First-principles data

## PdTe$_{2}$ (space group Pa-3)
GGA-PBEsol results
unit cell volume: 287.1 Å³
number of atoms in the cell: 12
volume per atom: 23.93 Å³

## Al4CO4 (space group Cmc21)
r2SCAN+rVV10 results
conventional cell volume: 443.2 Å³
number of formula units Z: 4

## HCl (space group Cmc2$_{1}$)
r2SCAN+rVV10 results
unit cell volume: 144.0 Å³
number of atoms in the cell: 8

## Mg$_{3}$O$_{5}$H$_{4}$ (space group P-3m1)
vdW-DF-cx results
unit-cell volume (12 atoms): 100.6 Å³

## AlNi (space group P2$_{1}$3)
LDA results
conventional cell volume: 93.11 Å³
number of atoms in the cell: 8

## La3HfN2 (space group I4/mmm)
PET-OMat-S (machine-learned potential) results
volume of the conventional unit cell: 267.9 Å³
number of atoms in the cell: 12

## Fe$_{3}$Y$_{4}$B$_{6}$ (space group C2/m)
r²SCAN results
unit cell volume (26 atoms): 361.7 Å³
volume per atom: 13.91 Å³

## Lu5YNiCu3 (space group P4mm)
r²SCAN results
unit cell volume: 211.5 Å³
number of atoms in the cell: 10
volume per atom: 21.15 Å³